## Rb2HgSeBr6 (space group I4/mmm)
HSE06 hybrid DFT results
calculated band gap: 1.78 eV